First-principles data

When As5 In4 Y1 (I$\bar{4}$m2) is calculated with DFT-LDA, the unit cell volume is 570.8 Å³ and the number of formula units Z is 2. We ran WC on Si4 Ta3 (I4/mmm) and found that its unit cell volume (14 atoms) is 210.9 Å³ and its volume per atom is 15.07 Å³. We ran PET-MAD-S 1.6 (machine-learned potential) on Ba3Sr4 (I4/mmm) and found that its unit cell volume (14 atoms) is 821.2 Å³. When La1 Ni1 Pt1 Sn1 (R3m) is calculated with HISS+SOC, the unit cell volume (hexagonal axes) is 255.8 Å³, the number of atoms in the cell is 12 and the volume per atom is 21.32 Å³. When Ba3 F3 N1 (P2$_{1}$/m) is calculated with GGA-PBEsol, the unit cell volume is 310.4 Å³ and the number of formula units Z is 2. When KTlHg2F8 (P2/m) is calculated with r²SCAN, the unit cell volume (Z = 1) is 184.6 Å³. When Bi2CdS4 (C2/m) is calculated with r²SCAN, the unit cell volume (28 atoms) is 704.2 Å³. When TiNiSi (P-62m) is calculated with SCAN+rVV10, the unit cell volume (9 atoms) is 115.2 Å³ and the volume per atom is 12.80 Å³. When Cu1 Hf1 Pd1 Ti1 (P4mm) is calculated with mBEEF, the unit cell volume is 63.21 Å³ and the number of atoms in the cell is 4. We ran r²SCAN on tetragonal zirconium trialuminide and found that its unit cell volume is 275.1 Å³ and its number of formula units Z is 4. We ran BEEF-vdW on Ni3 V4 (P6/mmm) and found that its unit cell volume is 86.16 Å³ and its number of formula units Z is 1. When HfTaSi4 (Pmma) is calculated with SevenNet-0 (machine-learned potential), the unit cell volume (Z = 2) is 189.0 Å³. When Al1 Cu1 Re1 (P4/nmm) is calculated with r2SCAN+rVV10, the unit cell volume (Z = 2) is 78.72 Å³. When Ag12 O7 Te1 (R$\bar{3}$) is calculated with r²SCAN, the unit cell volume (hexagonal axes, 60 atoms) is 882.6 Å³. We ran PBE+D3(BJ) on Pt1 Se4 Ti1 (P$\bar{3}$m1) and found that its unit cell volume is 248.4 Å³ and its number of formula units Z is 2. When Cr2 Fe3 Sn3 (Pmmm) is calculated with GGA-PBEsol, the unit cell volume (8 atoms) is 118.5 Å³ and the volume per atom is 14.82 Å³.